Simulation summary

Task: estimate the PW91 result for LiAs in P4/mmm.
Answer: unit cell volume (2 atoms) 32.82 Å³ and volume per atom 16.41 Å³

Task: estimate the BEEF-vdW result for MgCdZn2Se4 in I-42m.
Answer: unit cell volume 421.8 Å³, number of formula units Z 2 and volume per atom 26.36 Å³

Q: What does HSE06+D3 give for Ag2BeSiS4 in I-4?
A: The unit cell volume is 293.9 Å³ and the number of atoms in the cell is 16.

Q: What does MACE-MPA-0 (machine-learned potential) give for TaSi4C5 in P3m1?
A: The unit cell volume is 113.3 Å³ and the number of formula units Z is 1.